r2SCAN+U+rVV10 predicts that CsCr$_{2}$Cl$_{6}$ [P$\bar{3}$1m] has an enthalpy of formation of -1.58 eV atom⁻¹.

hybrid DFT (HSE06) predicts that C28H24HgN2O2S2 [P-1] has a computed minimum direct band gap of 4.01 eV, a computed SOC-corrected band gap of 4.01 eV and a computed min. direct gap (incl. SOC) of 4.02 eV.

r2SCAN with HSE06 band edges predicts that S on the Si site in Ca$_{2}$SiS$_{4}$ [Pnma] (at the chemical potential limit most favorable to the defect) has a defect formation energy of the -4 charge state for E$_{F}$ at the valence band edge of 13.77 eV.

N12 gives β-cristobalite SiO2 [I-42d] (+3% shear strain between [110] and [001]) a lowest optical-branch frequency at the BZ center (negative for an imaginary mode) of 52.59 cm-1.